With BEEF-vdW, we obtain for Pd$_{5}$Au$_{2}$Cu in I4/mmm a unit cell volume (Z = 2) of 257.1 Å³. With r²SCAN+rVV10, we obtain for Ba$_{2}$ZnAs$_{2}$ in Ibam a unit cell volume of 604.6 Å³, a number of atoms in the cell of 20 and a volume per atom of 30.23 Å³. Calculations on ScAu$_{2}$Sb in I4/mmm with DFT-LDA yield a unit cell volume of 150.6 Å³ and a number of formula units Z of 2. With r²SCAN, we obtain for SnHgS$_{2}$ in R-3m a unit cell volume (hexagonal axes) of 317.7 Å³, a number of atoms in the cell of 12 and a volume per atom of 26.47 Å³. Calculations on TlZr$_{2}$O$_{2}$ in I4/mmm with r²SCAN yield a unit cell volume (Z = 2) of 161.1 Å³ and a volume per atom of 16.11 Å³. With HSE, we obtain for BiSbIn$_{2}$O$_{6}$ in Pmn2$_{1}$ a unit cell volume (20 atoms) of 271.0 Å³. Calculations on AgCu in C2/m with GGA-PBEsol yield a unit cell volume (8 atoms) of 112.4 Å³ and a volume per atom of 14.05 Å³. Calculations on Y2Ru2I in P-6m2 with r²SCAN yield a unit cell volume (Z = 1) of 132.6 Å³. With r²SCAN+D3, we obtain for BiAl(BO₃)₂ in C2, No. 5 a unit cell volume of 251.0 Å³, a number of atoms in the cell of 20 and a volume per atom of 12.55 Å³. With GGA-PBEsol, we obtain for TaW$_{3}$ in Cmmm a unit cell volume of 128.5 Å³, a number of formula units Z of 2 and a volume per atom of 16.06 Å³. With rev-vdW-DF2, we obtain for BOBr in Pnma a unit cell volume (12 atoms) of 239.5 Å³. With GGA-PBEsol, we obtain for CsAgTeS$_{3}$ in P2$_{1}$/c a unit cell volume (24 atoms) of 679.6 Å³.